Simulation summary

According to PBEsol, cubic strontium difluoride (P = 12 GPa) has a Poisson's ratio (Hill average) of 0.360, a longitudinal speed of sound in a polycrystal of 5.988 km/s, a transverse speed of sound in a polycrystal of 2.803 km/s and an elastic Debye temperature of 389.3 K. Experimentally, SrF2 (Fm-3m) at ambient pressure has a Poisson's ratio of 0.29. Experimentally, SrF2 (fluorite, Fm-3m) at ambient pressure has a longitudinal speed of sound of 5.21 km/s (polycrystal), a transverse speed of sound of 2.84 km/s (polycrystal) and a Debye temperature of 372.8 K (300 K, from elastic constants, Hill average of single-crystal constants, ultrasonic pulse).

At the r²SCAN+D4 level, Pt2S2SeTe (Pmc21, No. 26) shows an exfoliation energy of 24.2 meV/Å².

At the r2SCAN level, BP2Ta6 (P-62m, No. 189) shows a magnetic moment of 0.00 μB per atom.

At the r2SCAN level, H2MoTa2 (C2/c, No. 15) shows a volume of 11.3 Å³ per atom.

At the GW (G0W0@PBE) level, zinc-blende gallium monophosphide shows a calculated smallest direct gap of 2.791 eV. In experiments on it, the smallest direct gap is 2.9 eV (0 K).

According to G0W0 with spin-orbit coupling, tantalum oxide phosphate (TaO(PO4)) (Cc, No. 9) has a calculated band gap of 6.05 eV.

According to r²SCAN+rVV10, Br3CsIn (Fm-3m, No. 225) has an electron effective mass of 0.24 electron masses.

According to PBEsol, Ac2MgO4 (Cmce, No. 64) has a magnetic moment of 0.00 μB per atom.

At the PBEsol+SOC level, delta-hafnium(III) nitride shows a density of states within about 0.4 eV of the Fermi level of 0.291 states/eV per atom.

At the r2SCAN level, AlNiSc (Imma, No. 74) shows a density of 4.71 g/cm³, an energy above competing phases of 17 meV/atom, a cohesive energy of 4.71 eV/atom and a states at Fermi level of 0.54 per eV per atom.

At the r2SCAN level, Mg(HCO2)2 (P21/c, No. 14) shows a magnetic moment of 0.00 μB per atom.

At the r²SCAN+U level, Au2Ni2O8Pd3 (P-1, No. 2) shows a density of 7.66 g/cm³.

At the r²SCAN+rVV10 level, Br2Cl2Te15 (C2, No. 5) shows a density of 5.18 g/cm³, an energy above competing phases of 50 meV/atom and a cohesive energy of 2.39 eV/atom.

According to PBE+D3(BJ), antifluorite dilithium telluride (Fm-3m, No. 225) has an electron effective mass of 0.35 electron masses.

According to r2SCAN, Sr3Cu3ZnH (R3m) has a largest atomic moment of 0.03 μB, a magnetisation of 0.04 T, a size of the spin polarisation at Fermi level of 12 % and a lead of parallel spins over the best other order of 11 meV per magnetic atom.

At the PBE level, InAlN2 (P3m1) (+1.6% biaxial strain in the (0001) plane) shows an energy relative to the unstrained cell of 5.763 meV/atom and a mean in-plane stress, positive in tension of 4.604 GPa.

At the PBE0@PBE level, ZnO (F-43m) shows a calculated band gap of 3.17 eV. Experiment gives it a band gap of 3.27 eV (zinc blende).

According to r2SCAN, CaGdI5 (P1) has a density of 3.39 g/cm³, an energy above competing phases of 135 meV/atom and a cohesive energy of 3.36 eV/atom.

At the r2SCAN level, CuIr (P-6m2, No. 187) shows a bulk modulus of 258 GPa.

According to PBE, ferroelectric LiTaO3 (R3c) (+1.2% biaxial strain in the (0001) plane) has a static dielectric constant of 48.3. In the lab, unstrained LiTaO3 (LiNbO3 type, R3c) shows a static permittivity of 47 (single crystal).

At the r2SCAN level, C2HfTi2 (C2/m, No. 12) shows a density of 7.56 g/cm³, a cohesive energy of 7.07 eV/atom and a states at Fermi level of 0.387 per eV per atom.

According to r2SCAN, B6GdNbZr (P63/mmc, No. 194) has a calculated band gap of 0.00 eV.

According to r2SCAN, LiMnNaO2 (P-4m2, No. 115) has a largest atomic moment of 3.79 μB, a magnetisation of 0.00 T and a lead of parallel spins over the best other order of -153 meV per magnetic atom.

According to PET-OMAD-S (machine-learned potential), Ba2CuIO2 (R-3m, No. 166) has a shear modulus (Hill average) of 13.10 GPa, a Young's modulus (Hill average) of 35.48 GPa, an elastic constant C11 of 65.33 GPa, an elastic constant C12 of 35.36 GPa, an elastic constant C13 of 26.45 GPa and an elastic constant C33 of 60.51 GPa.